At the DFT (PBEsol) level, TiNbPd<sub>8</sub> (space group P4/m) (under an applied pressure of 2 GPa) shows a density of states within about 0.2 eV of the Fermi level of 0.900 states/eV per atom.
According to HSE06 hybrid DFT, Zr<sub>5</sub>Co (space group P4/mmm) has a density of states within about 0.2 eV of the Fermi level of 0.789 states/eV per atom.